We ran DFT (r2SCAN) on SrCd2As2 (space group P-3m1) (-0.8% uniaxial strain along [0001]) (remark: without LO-TO splitting) and found that its top optical phonon is 166 cm-1. We ran DFT (PBEsol) on H4PbNCl3 (space group No. 146) (sheared by +3.38% between the [1-100] and [0001] axes) (remark: without LO-TO splitting) and found that its top optical phonon is 3280 cm-1. We ran DFT (PBEsol) on LaInS2 (space group No. 166) (remark: without LO-TO splitting) and found that its top optical phonon is 234 cm-1. When SrHfN2 (space group No. 129) (constrained to the BaHfN2 lattice) is calculated with DFT (PBEsol) (remark: without LO-TO splitting), the top optical phonon is 696 cm-1.